Simulation summary

Cu3Tb8Te16 (P1) | r²SCAN+rVV10 | conventional cell volume 767.3 Å³ | number of formula units Z 1
FeCo4Ga (C2/m) | r²SCAN | unit cell volume 137.8 Å³ | number of formula units Z 2 | volume per atom 11.48 Å³
ZnSn2Pb2Te5 (P3m1) | LDA | unit cell volume (10 atoms) 311.0 Å³
TiCu3CsSe4 (P2_1/m) | r²SCAN+rVV10 | cell volume V 431.8 Å³ | number of atoms in the cell 18
SnCdSiS4 (I-4) | r²SCAN+rVV10 | unit cell volume 315.8 Å³ | number of formula units Z 2
LiReO4 (I41cd) | r²SCAN | volume of the unit cell (Z = 16) 1317 Å³ | volume per atom 13.72 Å³
SbAlPAs (Cm) | SCAN+rVV10 | unit cell volume (Z = 4) 381.3 Å³
Ca2Zn2GeSn (P-6m2) | r²SCAN | cell volume 140.4 Å³ | number of atoms in the cell 6
4H-CdTe | r²SCAN | unit-cell volume 281.6 Å³ | number of formula units Z 4
Co6TiGe3Si3 (P3m1) | PET-OMat-S (machine-learned potential) | cell volume (13 atoms) 160.7 Å³ | volume per atom 12.36 Å³
Zr2CaSrO6 (Imm2) | SevenNet-l3i5 (machine-learned potential) | volume of the conventional unit cell 279.2 Å³ | number of atoms in the cell 20 | volume per atom 13.96 Å³
Pd2ZrAg (P4/mmm) | GGA-PBEsol | volume of the conventional unit cell 66.80 Å³ | number of formula units Z 1
Ti2CoS3 (P6322) | PET-OMat-S (machine-learned potential) (remark: not the ground state) | cell volume V (Z = 2) 177.8 Å³
CoLu2O4 (Pnma) | PBE+U | unit cell volume 388.6 Å³ | number of atoms in the cell 28 | volume per atom 13.88 Å³
PbBaF4 (P4/mmm) | r²SCAN | unit cell volume 111.1 Å³ | number of atoms in the cell 6 | volume per atom 18.51 Å³
Al3CuRh2 (P4/mmm) | GGA-PBEsol | unit cell volume (Z = 1) 78.36 Å³
AgTlRb2Cl4 (Cmcm) | r²SCAN+rVV10 | unit cell volume (Z = 4) 1012 Å³
AlGa4InN6 (P3) | GGA-PBEsol | conventional cell volume 141.6 Å³ | number of formula units Z 1 | volume per atom 11.80 Å³
pyrochlore Hf2Y2O7 (Fd-3m) | r²SCAN | unit cell volume 1143 Å³ | number of formula units Z 8
MnTaH (Amm2) | GGA-PBEsol | volume of the unit cell 61.22 Å³ | number of atoms in the cell 6
WSTe (R3m) | r²SCAN+rVV10 | cell volume (hexagonal axes, 9 atoms) 192.1 Å³
Mo2AlInO8 (P-3m1) | SevenNet-l3i5 (machine-learned potential) | volume of the conventional unit cell 210.5 Å³ | number of formula units Z 1
ThEr3 (Pm-3m) | r²SCAN | conventional cell volume (Z = 1) 124.2 Å³ | volume per atom 31.06 Å³
TlTh2 (I4/mcm) | r²SCAN | unit cell volume (12 atoms) 375.0 Å³